monoclinic As$_{4}$Hf$_{2}$Ni$_{3}$PdZr (Pm) | r2SCAN | energy above the hull (EAH) 27 meV per atom | cohesive energy (E$_{coh}$) 5.18 eV atom⁻¹ | DOS at the Fermi level 0.13 per eV per atom | bare linear specific-heat coefficient γ$_{b}$ 3.4 mJ/(mol K²) | density 9.48 g/cm^3 | formation energy with SOC -0.823 eV atom⁻¹
RuIr7 (Fm-3m) | PBEsol+DMFT | electronic specific heat coefficient C$_{el}$/T 16.312 mJ/(mol K²)
monoclinic RhY$_{4}$ (Pm) | r2SCAN | energy above the hull (EAH) 27 meV per atom | cohesive energy (E$_{coh}$) 4.77 eV atom⁻¹ | DOS at the Fermi level 0.95 per eV per atom | bare linear specific-heat coefficient γ$_{b}$ 11.20 mJ/(mol K²) | density 5.25 g/cm^3
trigonal Ag$_{7}$Al$_{2}$ (P$\bar{3}$m1) | r2SCAN | energy above the hull (EAH) 52 meV per atom | cohesive energy (E$_{coh}$) 3.04 eV atom⁻¹ | DOS at the Fermi level 0.27 per eV per atom | bare linear specific-heat coefficient γ$_{b}$ 5.85 mJ/(mol K²) | density 8.90 g/cm^3